DFT results

lanthanum iridium chloride (La6IrCl11) [C2/m] / r2SCAN+rVV10 shifted to the HSE06 gap / calculated onset–gap separation (E_onset − E_gap) 0.17 eV / absorption threshold for vertical transitions at α = 10 μm⁻¹ 1.57 eV / coefficient of direct absorption for 589 nm light 13 per μm / ideal solar conversion efficiency of a 0.5 micron thick PV cell without phonon-assisted absorption 28.1 %
radium iridium oxide (RaIr2O6) [P-31m] / r2SCAN shifted to the HSE06 gap / calculated onset–gap separation (E_onset − E_gap) 0.37 eV / absorption threshold for vertical transitions at α = 10 μm⁻¹ 1.87 eV / ideal solar conversion efficiency of a 0.5 micron thick PV cell without phonon-assisted absorption 23.4 %
CaGdCuSe2S [Cmcm] / r2SCAN shifted to the HSE06 gap / calculated onset–gap separation (E_onset − E_gap) 0.62 eV / absorption threshold for vertical transitions at α = 10 μm⁻¹ 3.16 eV / coefficient of direct absorption for 589 nm light 0.00 per μm / ideal solar conversion efficiency of a 0.5 micron thick PV cell without phonon-assisted absorption 10.4 %
silver manganese tin telluride (Ag2MnSnTe4) [I-42m] / r2SCAN+rVV10 shifted to the HSE06 gap / calculated onset–gap separation (E_onset − E_gap) 0.04 eV / absorption threshold for vertical transitions at α = 10 μm⁻¹ 1.51 eV / coefficient of direct absorption for 589 nm light 14 per μm / ideal solar conversion efficiency of a 0.5 micron thick PV cell without phonon-assisted absorption 24.5 %
radium americium oxide (RaAmO3) [R-3c] / r2SCAN shifted to the HSE06 gap / calculated onset–gap separation (E_onset − E_gap) 0.39 eV / absorption threshold for vertical transitions at α = 10 μm⁻¹ 2.88 eV / coefficient of direct absorption for 589 nm light 0.00 per μm / ideal solar conversion efficiency of a 0.5 micron thick PV cell without phonon-assisted absorption 5.6 %
sodium indium arsenide (NaInAs) [C2/m] / r2SCAN+rVV10 shifted to the HSE06 gap / calculated onset–gap separation (E_onset − E_gap) 0.23 eV / absorption threshold for vertical transitions at α = 10 μm⁻¹ 1.95 eV / coefficient of direct absorption for 589 nm light 13 per μm / ideal solar conversion efficiency of a 0.5 micron thick PV cell without phonon-assisted absorption 20.4 %
Ba2NdCu2NbO8 [P4/mmm] / r2SCAN shifted to the HSE06 gap (remark: 4f levels left out) / calculated onset–gap separation (E_onset − E_gap) 0.50 eV / absorption threshold for vertical transitions at α = 10 μm⁻¹ 2.87 eV / coefficient of direct absorption for 589 nm light 0.00 per μm / ideal solar conversion efficiency of a 0.5 micron thick PV cell without phonon-assisted absorption 5.6 %
Ce2GeAt2 [P-3m1] / r2SCAN+rVV10 shifted to the HSE06 gap / calculated onset–gap separation (E_onset − E_gap) 0.07 eV / absorption threshold for vertical transitions at α = 10 μm⁻¹ 1.25 eV / coefficient of direct absorption for 589 nm light 22 per μm / ideal solar conversion efficiency of a 0.5 micron thick PV cell without phonon-assisted absorption 20.9 %
intermetallic K5AgBi2 [R-3m] / r2SCAN shifted to the HSE06 gap + spin-orbit coupling / calculated onset–gap separation (E_onset − E_gap) 0.52 eV / absorption threshold for vertical transitions at α = 10 μm⁻¹ 1.58 eV / coefficient of direct absorption for 589 nm light 18 per μm / ideal solar conversion efficiency of a 0.5 micron thick PV cell without phonon-assisted absorption 6.2 %
barium molybdenum fluoride (Ba2MoF8) [C2/m] / r2SCAN+U shifted to the HSE06 gap / calculated onset–gap separation (E_onset − E_gap) 2.62 eV / absorption threshold for vertical transitions at α = 10 μm⁻¹ 5.61 eV / coefficient of direct absorption for 589 nm light 0.00 per μm / ideal solar conversion efficiency of a 0.5 micron thick PV cell without phonon-assisted absorption 0.3 %
rubidium tin arsenide (RbSnAs) [P3m1] / r2SCAN+rVV10 shifted to the HSE06 gap / calculated onset–gap separation (E_onset − E_gap) 0.16 eV / absorption threshold for vertical transitions at α = 10 μm⁻¹ 1.86 eV / coefficient of direct absorption for 589 nm light 15 per μm / ideal solar conversion efficiency of a 0.5 micron thick PV cell without phonon-assisted absorption 20.3 %
CsAgNpS3 [Cmcm] / r2SCAN+rVV10 shifted to the HSE06 gap / calculated onset–gap separation (E_onset − E_gap) 0.06 eV / absorption threshold for vertical transitions at α = 10 μm⁻¹ 2.41 eV / coefficient of direct absorption for 589 nm light 1.8 per μm / ideal solar conversion efficiency of a 0.5 micron thick PV cell without phonon-assisted absorption 20.4 %
cesium manganese titanium sulfide (CsMnTiS3) [P-1] / r2SCAN shifted to the HSE06 gap / calculated onset–gap separation (E_onset − E_gap) 0.16 eV / coefficient of direct absorption for 589 nm light 8.7 per μm / ideal solar conversion efficiency of a 0.5 micron thick PV cell without phonon-assisted absorption 22.1 %
cobalt tin oxide (Co3SnO8) [P63mc] / r2SCAN+U shifted to the HSE06 gap / calculated onset–gap separation (E_onset − E_gap) 0.04 eV / absorption threshold for vertical transitions at α = 10 μm⁻¹ 2.92 eV / coefficient of direct absorption for 589 nm light 0.00 per μm / ideal solar conversion efficiency of a 0.5 micron thick PV cell without phonon-assisted absorption 10.8 %
lithium cobalt silver hydride (Li2CoAgH6) [P-3m1] / r2SCAN shifted to the HSE06 gap / calculated onset–gap separation (E_onset − E_gap) 0.87 eV / absorption threshold for vertical transitions at α = 10 μm⁻¹ 4.35 eV / coefficient of direct absorption for 589 nm light 0.00 per μm / ideal solar conversion efficiency of a 0.5 micron thick PV cell without phonon-assisted absorption 1.6 %
CsRbAgSb [Ama2] / r2SCAN+rVV10 shifted to the HSE06 gap / calculated onset–gap separation (E_onset − E_gap) 0.27 eV / absorption threshold for vertical transitions at α = 10 μm⁻¹ 2.35 eV / coefficient of direct absorption for 589 nm light 1.1 per μm / ideal solar conversion efficiency of a 0.5 micron thick PV cell without phonon-assisted absorption 20.9 %
cesium hexachlorotungstate(V) [R-3] / r2SCAN+U+rVV10 shifted to the HSE06 gap / calculated onset–gap separation (E_onset − E_gap) 0.62 eV / absorption threshold for vertical transitions at α = 10 μm⁻¹ 2.49 eV / coefficient of direct absorption for 589 nm light 4.0 per μm / ideal solar conversion efficiency of a 0.5 micron thick PV cell without phonon-assisted absorption 12.2 %
CuGeON [Pmc21] / r2SCAN shifted to the HSE06 gap / calculated onset–gap separation (E_onset − E_gap) 0.85 eV / absorption threshold for vertical transitions at α = 10 μm⁻¹ 3.68 eV / coefficient of direct absorption for 589 nm light 0.00 per μm / ideal solar conversion efficiency of a 0.5 micron thick PV cell without phonon-assisted absorption 3.7 %
Ce2N2S [P-3m1] / r2SCAN shifted to the HSE06 gap / calculated onset–gap separation (E_onset − E_gap) 0.14 eV / absorption threshold for vertical transitions at α = 10 μm⁻¹ 2.20 eV / coefficient of direct absorption for 589 nm light 0.13 per μm / ideal solar conversion efficiency of a 0.5 micron thick PV cell without phonon-assisted absorption 18.5 %
BaSb2Se4 [Cmcm] / r2SCAN+rVV10 shifted to the HSE06 gap / calculated onset–gap separation (E_onset − E_gap) 0.24 eV / absorption threshold for vertical transitions at α = 10 μm⁻¹ 1.38 eV / coefficient of direct absorption for 589 nm light 32 per μm / ideal solar conversion efficiency of a 0.5 micron thick PV cell without phonon-assisted absorption 9.5 %
strontium silver iridium oxide (Sr2AgIrO6) [P-1] / r2SCAN shifted to the HSE06 gap / calculated onset–gap separation (E_onset − E_gap) 0.19 eV / absorption threshold for vertical transitions at α = 10 μm⁻¹ 1.63 eV / coefficient of direct absorption for 589 nm light 52 per μm / ideal solar conversion efficiency of a 0.5 micron thick PV cell without phonon-assisted absorption 25.9 %
rubidium potassium silver arsenide (Rb3KAg2As2) [Pm] / r2SCAN+rVV10 shifted to the HSE06 gap / calculated onset–gap separation (E_onset − E_gap) 0.33 eV / absorption threshold for vertical transitions at α = 10 μm⁻¹ 2.41 eV / coefficient of direct absorption for 589 nm light 0.54 per μm / ideal solar conversion efficiency of a 0.5 micron thick PV cell without phonon-assisted absorption 18.7 %
barium indium uranium bromide (BaIn2UBr8) [P2/m] / r2SCAN+U shifted to the HSE06 gap / calculated onset–gap separation (E_onset − E_gap) 0.17 eV / absorption threshold for vertical transitions at α = 10 μm⁻¹ 4.53 eV / coefficient of direct absorption for 589 nm light 0.00 per μm / ideal solar conversion efficiency of a 0.5 micron thick PV cell without phonon-assisted absorption 14.3 %
yttrium magnesium cobalt oxide (Y2MgCoO6) [R-3] / r2SCAN+U shifted to the HSE06 gap / calculated onset–gap separation (E_onset − E_gap) 0.09 eV / absorption threshold for vertical transitions at α = 10 μm⁻¹ 3.13 eV / coefficient of direct absorption for 589 nm light 0.00 per μm / ideal solar conversion efficiency of a 0.5 micron thick PV cell without phonon-assisted absorption 7.2 %